First-principles data

According to r2SCAN+rVV10, BiIn2SnSe4 (P2/m, No. 10) has a plasma frequency of 3.71 eV, a v_F,rms of 6.45 ×10⁵ m/s, a ρλ of 23.9 ×10⁻¹⁶ Ω m², a min. plasma freq. of 3.44 eV, a maximum plasma frequency of 3.85 eV and a ρλ along the most favorable axis of 22.3 ×10⁻¹⁶ Ω m².

At the r2SCAN level, ScPtAl2 (Cmcm) shows a plasma frequency of 4.09 eV, a v_F,rms of 5.48 ×10⁵ m/s, a ρλ of 17.5 ×10⁻¹⁶ Ω m², a min. plasma freq. of 3.09 eV, a maximum plasma frequency of 5.02 eV and a ρλ along the most favorable axis of 12.1 ×10⁻¹⁶ Ω m².

According to r2SCAN, Ti6Sn2C (P-3m1, No. 164) has a plasma frequency of 0.94 eV, a v_F,rms of 1.11 ×10⁵ m/s, a ρλ of 69.1 ×10⁻¹⁶ Ω m², a min. plasma freq. of 0.85 eV, a maximum plasma frequency of 0.98 eV and a ρλ along the most favorable axis of 64.9 ×10⁻¹⁶ Ω m².

At the r2SCAN level, MgCoPd6 (P4/mmm, No. 123) shows a plasma frequency of 5.37 eV, a v_F,rms of 3.94 ×10⁵ m/s, a ρλ of 8.58 ×10⁻¹⁶ Ω m², a min. plasma freq. of 4.78 eV, a maximum plasma frequency of 5.64 eV and a ρλ along the most favorable axis of 7.75 ×10⁻¹⁶ Ω m².